Computed values

[DFT (r2SCAN)] Zr2FeAl3 (P6_3/mmc): cell volume (12 atoms) = 203.8 Å³, volume per atom = 16.98 Å³
[vdW-DF3-opt1] NbMo4Si (Amm2): unit cell volume (12 atoms) = 183.1 Å³, volume per atom = 15.26 Å³
[r2SCAN+rVV10] CaNi3ZnAl (P2/m): cell volume (Z = 1) = 87.52 Å³
[HSE06+D3(BJ)] C12H4I4O2S4 (P-1): conventional cell volume = 432.6 Å³, number of formula units Z = 1
[DFT (r2SCAN)] GaSnO3 (P-31m): cell volume (10 atoms) = 146.9 Å³
[DFT-PBEsol] RbBa2O6At (R-3): unit cell volume (hexagonal axes, 30 atoms) = 544.9 Å³, volume per atom = 18.16 Å³
[DFT-PBEsol] Na3OCl (Pm-3m): volume of the conventional unit cell (Z = 1) = 90.06 Å³
[DFT-PBEsol] Al5PAs4 (Imm2): unit cell volume = 448.0 Å³, number of formula units Z = 2, volume per atom = 22.40 Å³
[DFT (r2SCAN)] Hf2In2C (R-3m): conventional cell volume (hexagonal axes, Z = 3) = 291.5 Å³
[DFT (r2SCAN)] TlNbS2 (P63/mmc): unit-cell volume (Z = 2) = 179.4 Å³
[DFT-PBEsol] RhCuTi2 (P4/mmm): unit cell volume (4 atoms) = 56.73 Å³
[DFT (r2SCAN)] Rb2Li2SiO4 (C2/m): unit cell volume = 210.5 Å³, number of atoms in the cell = 18, volume per atom = 11.70 Å³
[DFT (r2SCAN)] Ta3Fe3Co3ZnAl2 (Imm2): cell volume V = 311.0 Å³, number of formula units Z = 2, volume per atom = 12.96 Å³
[rVV10] TiSSe (R-3m): unit-cell volume (hexagonal axes) = 384.8 Å³, number of formula units Z = 6
[DFT (r2SCAN)] Lu5Ge3 (I4/mcm): cell volume = 733.4 Å³, number of atoms in the cell = 32, volume per atom = 22.92 Å³
[optPBE-vdW] CdZnGe2As4 (I-4): unit cell volume = 405.1 Å³, number of formula units Z = 2